Computed values

With r²SCAN, we obtain for Nb$_{4}$NiP in P4/mcc, tetragonal an isochoric molar heat capacity at 50 K of 26.4 J/(mol K), an isochoric molar heat capacity at 100 K of 79.2 J/(mol K), an isochoric molar heat capacity at 200 K of 123.6 J/(mol K), an isochoric molar heat capacity at 298 K of 136.8 J/(mol K), an isochoric molar heat capacity at 600 K of 146.4 J/(mol K) and an isochoric molar heat capacity at 1000 K of 148.2 J/(mol K).

Calculations on InSbTe$_{3}$ in R3m, rhombohedral with r2SCAN+rVV10 yield an isochoric molar heat capacity at 50 K of 72.5 J/(mol K), an isochoric molar heat capacity at 100 K of 106.0 J/(mol K), an isochoric molar heat capacity at 200 K of 119.5 J/(mol K), an isochoric molar heat capacity at 298 K of 122.5 J/(mol K), an isochoric molar heat capacity at 600 K of 124.0 J/(mol K) and an isochoric molar heat capacity at 1000 K of 124.5 J/(mol K).

With r2SCAN+U, we obtain for Sr2CoSi2O7 in P-421m an isochoric molar heat capacity at 50 K of 42 J/(mol K), an isochoric molar heat capacity at 100 K of 101 J/(mol K), an isochoric molar heat capacity at 200 K of 172 J/(mol K), an isochoric molar heat capacity at 298 K of 214 J/(mol K), an isochoric molar heat capacity at 600 K of 268 J/(mol K) and an isochoric molar heat capacity at 1000 K of 287 J/(mol K).

Calculations on Ca$_{2}$Al$_{2}$O$_{5}$ (dicalcium aluminate) in Fmmm, orthorhombic with r²SCAN yield an isochoric molar heat capacity at 50 K of 13.5 J/(mol K), an isochoric molar heat capacity at 100 K of 53.1 J/(mol K), an isochoric molar heat capacity at 200 K of 123.3 J/(mol K), an isochoric molar heat capacity at 298 K of 162.9 J/(mol K), an isochoric molar heat capacity at 600 K of 205.2 J/(mol K) and an isochoric molar heat capacity at 1000 K of 216.9 J/(mol K).

With r2SCAN+rVV10, we obtain for Rb$_{5}$TlCl$_{6}$ in C2/m, monoclinic an isochoric molar heat capacity at 50 K of 172 J/(mol K), an isochoric molar heat capacity at 100 K of 253 J/(mol K), an isochoric molar heat capacity at 200 K of 287 J/(mol K), an isochoric molar heat capacity at 298 K of 294 J/(mol K), an isochoric molar heat capacity at 600 K of 298 J/(mol K) and an isochoric molar heat capacity at 1000 K of 299 J/(mol K).

Calculations on dreyerite (BVO) (BiVO4) with r²SCAN yield an isochoric molar heat capacity at 50 K of 30.6 J/(mol K), an isochoric molar heat capacity at 100 K of 62.4 J/(mol K), an isochoric molar heat capacity at 200 K of 97.8 J/(mol K), an isochoric molar heat capacity at 298 K of 115.8 J/(mol K), an isochoric molar heat capacity at 600 K of 138.0 J/(mol K) and an isochoric molar heat capacity at 1000 K of 145.2 J/(mol K).

Calculations on GaPSe$_{2}$S$_{2}$ in P1, triclinic with r2SCAN+rVV10 yield an isochoric molar heat capacity at 50 K of 41.4 J/(mol K), an isochoric molar heat capacity at 100 K of 79.2 J/(mol K), an isochoric molar heat capacity at 200 K of 117.0 J/(mol K), an isochoric molar heat capacity at 298 K of 132.0 J/(mol K), an isochoric molar heat capacity at 600 K of 144.6 J/(mol K) and an isochoric molar heat capacity at 1000 K of 147.6 J/(mol K).

Calculations on Y3ScS6 in R-3 with r²SCAN yield an isochoric molar heat capacity at 50 K of 52 J/(mol K), an isochoric molar heat capacity at 100 K of 133 J/(mol K), an isochoric molar heat capacity at 200 K of 206 J/(mol K), an isochoric molar heat capacity at 298 K of 228 J/(mol K), an isochoric molar heat capacity at 600 K of 244 J/(mol K) and an isochoric molar heat capacity at 1000 K of 247 J/(mol K).